DFT results

Within r2SCAN, VCo5PdPt in Amm2 is found to have a maximum local magnetic moment of 2.09 μB, a magnetization of 0.87 T and a magnitude of the spin polarisation of the Fermi-level density of states of 43 %.

NiInCl₃ in Pm-3m was studied in r2SCAN+U+rVV10, where its maximum local magnetic moment equals 1.63 μB, its magnetization equals 0.00 T and its lowest energy among non-FM spin configurations, referenced to FM equals -146 meV per magnetic atom.

Within r2SCAN, ThPaPt₂ in P2₁/c (remark: the magnetic order is undecided) is found to have a maximum local magnetic moment of 0.36 μB, a magnetization of 0.00 T, a magnitude of the spin polarisation of the Fermi-level density of states of 0.0 % and a lowest energy among non-FM spin configurations, referenced to FM of -1 meV per magnetic atom.

Within r2SCAN, CuPSe₃ in P-31m (remark: the magnetic order is undecided) is found to have a maximum local magnetic moment of 0.27 μB, a magnetization of 0.00 T, a magnitude of the spin polarisation of the Fermi-level density of states of 0.0 % and a lowest energy among non-FM spin configurations, referenced to FM of -0.6 meV per magnetic atom.